Calculated properties

According to DFT (r2SCAN), CaGaGe<sub>3</sub> (calcium gallium germanide) (P2<sub>1</sub>/m) has a Ga quadrupolar coupling constant C<sub>Q</sub> (absolute value) of 6.26 MHz and a max. NQR freq. (Ga) of 3.15 MHz. According to DFT (r2SCAN), Ca2Pt4AlSi3 (P-4m2) has an Al quadrupolar coupling constant C<sub>Q</sub> (absolute value) of 4.07 MHz and a max. NQR freq. (Al) of 1.22 MHz. According to DFT (r2SCAN), Cu<sub>2</sub>CdSiSe<sub>2</sub>S<sub>2</sub> (Fmm2) has a S quadrupolar coupling constant C<sub>Q</sub> (absolute value) of 16.0 MHz and a max. NQR freq. (S) of 8.01 MHz. At the DFT (r2SCAN) level, MgTi<sub>2</sub>FeIr<sub>2</sub>Al<sub>2</sub> (P-4m2) shows an Al quadrupolar coupling constant C<sub>Q</sub> (absolute value) of 0.774 MHz and a max. NQR freq. (Al) of 0.215 MHz. According to DFT (r2SCAN), MnV<sub>2</sub>Te<sub>4</sub> (manganese vanadium telluride) (C2/m) has a V quadrupolar coupling constant C<sub>Q</sub> (absolute value) of 2.73 MHz and a max. NQR freq. (V) of 0.585 MHz. At the DFT (r2SCAN) level, ZrGeSb (P4/nmm) shows a Ge quadrupolar coupling constant C<sub>Q</sub> (absolute value) of 81.9 MHz, a max. NQR freq. (Ge) of 13.6 MHz, a main component V<sub>zz</sub> of the EFG tensor at Sb of 6.86 ×10²¹ V/m², a quadrupole asymmetry parameter for antimony of 0.00, a Sb quadrupolar coupling constant C<sub>Q</sub> (absolute value) of 90.0 MHz and a max. NQR freq. (Sb) of 27.0 MHz. According to DFT (r2SCAN), CaMnFeGe2 (I-4m2) has a Mn quadrupolar coupling constant C<sub>Q</sub> (absolute value) of 5.66 MHz, a max. NQR freq. (Mn) of 1.70 MHz, a main component V<sub>zz</sub> of the EFG tensor at Fe of -3.31 ×10²¹ V/m², a quadrupole asymmetry parameter for iron of 0.00, a main component V<sub>zz</sub> of the EFG tensor at Ge of 8.03 ×10²¹ V/m² and a quadrupole asymmetry parameter for germanium of 0.17. At the r²SCAN+rVV10 level, Tl<sub>4</sub>PoCl<sub>2</sub> (I-42d) shows a Cl quadrupolar coupling constant C<sub>Q</sub> (absolute value) of 2.02 MHz and a max. NQR freq. (Cl) of 1.14 MHz. According to DFT (r2SCAN), LaNiRhP<sub>2</sub> (lanthanum nickel rhodium phosphide) (P4/nmm) has a Ni quadrupolar coupling constant C<sub>Q</sub> (absolute value) of 1.09 MHz, a max. NQR freq. (Ni) of 0.545 MHz, a main component V<sub>zz</sub> of the EFG tensor at Rh of -3.83 ×10²¹ V/m² and a quadrupole asymmetry parameter for rhodium of 0.00. According to DFT (r2SCAN), Ce(AsO4)Br (C2/m) has a Br quadrupolar coupling constant C<sub>Q</sub> (absolute value) of 105 MHz and a max. NQR freq. (Br) of 53.2 MHz. At the DFT (r2SCAN) level, NaReF<sub>8</sub> (sodium rhenium fluoride) (P4/nmm) shows a Re quadrupolar coupling constant C<sub>Q</sub> (absolute value) of 1060 MHz and a max. NQR freq. (Re) of 318 MHz. According to DFT (r2SCAN), ZnScAlS<sub>4</sub> (zinc scandium aluminum sulfide) (Imma) has a Sc quadrupolar coupling constant C<sub>Q</sub> (absolute value) of 4.99 MHz, a max. NQR freq. (Sc) of 1.02 MHz, a main component V<sub>zz</sub> of the EFG tensor at Al of -0.37 ×10²¹ V/m², a quadrupole asymmetry parameter for aluminum of 0.27, an Al quadrupolar coupling constant C<sub>Q</sub> (absolute value) of 1.29 MHz and a max. NQR freq. (Al) of 0.383 MHz. According to DFT (r2SCAN), the Sc-Ti-Cu-Al compound ScTiCu<sub>4</sub>Al<sub>2</sub> (I4<sub>1</sub>/amd) has a Ti quadrupolar coupling constant C<sub>Q</sub> (absolute value) of 1.05 MHz, a max. NQR freq. (Ti) of 0.225 MHz, a main component V<sub>zz</sub> of the EFG tensor at Cu of 0.14 ×10²¹ V/m², a quadrupole asymmetry parameter for copper of 0.23, a Cu quadrupolar coupling constant C<sub>Q</sub> (absolute value) of 0.751 MHz and a max. NQR freq. (Cu) of 0.379 MHz. At the DFT (r2SCAN) level, hexagonal Ti-Mo-Ir compound TiMoIr₆ (P6̄m2, No. 187) shows a Mo quadrupolar coupling constant C<sub>Q</sub> (absolute value) of 1.49 MHz and a max. NQR freq. (Mo) of 0.447 MHz. According to DFT (r2SCAN), RhSnAs (rhodium tin arsenide) (P2<sub>1</sub>/c) has an As quadrupolar coupling constant C<sub>Q</sub> (absolute value) of 66.0 MHz and a max. NQR freq. (As) of 34.5 MHz. According to DFT (r2SCAN), the Cr-Fe-Ga compound CrFe<sub>4</sub>Ga (Imma) has a Ga quadrupolar coupling constant C<sub>Q</sub> (absolute value) of 7.97 MHz and a max. NQR freq. (Ga) of 4.49 MHz. At the DFT (r2SCAN) level, GaTi4S8 (F-43m) shows a Ti quadrupolar coupling constant C<sub>Q</sub> (absolute value) of 10.7 MHz and a max. NQR freq. (Ti) of 2.30 MHz. According to r²SCAN+U, Ba<sub>4</sub>CoRe<sub>2</sub>O<sub>12</sub> (barium cobalt rhenium oxide) (R-3m) has a Re quadrupolar coupling constant C<sub>Q</sub> (absolute value) of 186 MHz and a max. NQR freq. (Re) of 55.9 MHz. According to DFT (r2SCAN), the Mg-Pd-Ga compound Mg<sub>2</sub>Pd<sub>3</sub>Ga<sub>2</sub> (C2/m) has a Ga quadrupolar coupling constant C<sub>Q</sub> (absolute value) of 21.6 MHz and a max. NQR freq. (Ga) of 10.9 MHz. At the DFT (r2SCAN) level, the Ti-Ni-In compound Ti<sub>2</sub>Ni<sub>2</sub>In (P4/mbm) shows a Ni quadrupolar coupling constant C<sub>Q</sub> (absolute value) of 12.9 MHz, a max. NQR freq. (Ni) of 7.26 MHz, a main component V<sub>zz</sub> of the EFG tensor at In of 11.6 ×10²¹ V/m², a quadrupole asymmetry parameter for indium of 0.00, an In quadrupolar coupling constant C<sub>Q</sub> (absolute value) of 217 MHz and a max. NQR freq. (In) of 36.2 MHz. At the DFT (r2SCAN) level, CaMgCdF<sub>6</sub> (calcium magnesium cadmium fluoride) (P4<sub>2</sub>nm) shows a Mg quadrupolar coupling constant C<sub>Q</sub> (absolute value) of 2.96 MHz, a max. NQR freq. (Mg) of 0.855 MHz, a main component V<sub>zz</sub> of the EFG tensor at Cd of 5.09 ×10²¹ V/m² and a quadrupole asymmetry parameter for cadmium of 0.04. At the DFT (r2SCAN) level, GdTaSi (gadolinium tantalum silicide) (P4/nmm) shows a Ta quadrupolar coupling constant C<sub>Q</sub> (absolute value) of 259 MHz, a max. NQR freq. (Ta) of 55.4 MHz, a main component V<sub>zz</sub> of the EFG tensor at Si of -0.23 ×10²¹ V/m² and a quadrupole asymmetry parameter for silicon of 0.00. At the r²SCAN+rVV10 level, monoclinic cesium rubidium potassium hydride Cs₃RbK₂H₆ (C2/m, No. 12) shows a K quadrupolar coupling constant C<sub>Q</sub> (absolute value) of 1.34 MHz and a max. NQR freq. (K) of 0.669 MHz. According to r²SCAN+rVV10, Bi<sub>2</sub>Ge<sub>2</sub>Se<sub>5</sub> (P-3m1) has a Ge quadrupolar coupling constant C<sub>Q</sub> (absolute value) of 0.781 MHz and a max. NQR freq. (Ge) of 0.130 MHz. At the DFT (r2SCAN) level, Zr<sub>2</sub>N (zirconium nitride) (R-3m) shows a N quadrupolar coupling constant C<sub>Q</sub> (absolute value) of 0.112 MHz and a max. NQR freq. (N) of 0.084 MHz. According to DFT (r2SCAN), orthorhombic calcium gallium aluminum silicide Ca₃GaAlSi₂ (Imm2, No. 44) has an Al quadrupolar coupling constant C<sub>Q</sub> (absolute value) of 5.25 MHz and a max. NQR freq. (Al) of 1.49 MHz. According to r²SCAN+rVV10, Na<sub>4</sub>SbI (I4<sub>1</sub>/amd) has a Sb quadrupolar coupling constant C<sub>Q</sub> (absolute value) of 36.6 MHz, a max. NQR freq. (Sb) of 11.0 MHz, a main component V<sub>zz</sub> of the EFG tensor at I of 0.72 ×10²¹ V/m², a quadrupole asymmetry parameter for iodine of 0.00, an I quadrupolar coupling constant C<sub>Q</sub> (absolute value) of 12.0 MHz and a max. NQR freq. (I) of 3.61 MHz. At the DFT (r2SCAN) level, CaCo4Sn4Ge2 (I-42m) shows a Co quadrupolar coupling constant C<sub>Q</sub> (absolute value) of 45.7 MHz, a max. NQR freq. (Co) of 9.78 MHz, a main component V<sub>zz</sub> of the EFG tensor at Sn of -25.3 ×10²¹ V/m², a quadrupole asymmetry parameter for tin of 0.21, a main component V<sub>zz</sub> of the EFG tensor at Ge of 16.0 ×10²¹ V/m² and a quadrupole asymmetry parameter for germanium of 0.30. According to DFT (r2SCAN), the Sr-Ca-Ga compound SrCaGa<sub>4</sub> (Immm) has a Ca quadrupolar coupling constant C<sub>Q</sub> (absolute value) of 0.075 MHz, a max. NQR freq. (Ca) of 0.016 MHz, a main component V<sub>zz</sub> of the EFG tensor at Ga of 4.56 ×10²¹ V/m², a quadrupole asymmetry parameter for gallium of 0.07, a Ga quadrupolar coupling constant C<sub>Q</sub> (absolute value) of 18.9 MHz and a max. NQR freq. (Ga) of 9.44 MHz. According to DFT (r2SCAN), the Er-Pd-Al compound ErPdAl (Pnma) has an Al quadrupolar coupling constant C<sub>Q</sub> (absolute value) of 4.31 MHz and a max. NQR freq. (Al) of 1.19 MHz. According to DFT (r2SCAN), the La-Zn-Sn compound LaZn<sub>2</sub>Sn<sub>2</sub> (I4/mmm) has a Zn quadrupolar coupling constant C<sub>Q</sub> (absolute value) of 8.12 MHz, a max. NQR freq. (Zn) of 2.44 MHz, a main component V<sub>zz</sub> of the EFG tensor at Sn of -17.0 ×10²¹ V/m² and a quadrupole asymmetry parameter for tin of 0.00. According to DFT (r2SCAN), BaYMgNbO<sub>6</sub> (P1) has a Nb quadrupolar coupling constant C<sub>Q</sub> (absolute value) of 14.5 MHz and a max. NQR freq. (Nb) of 2.34 MHz.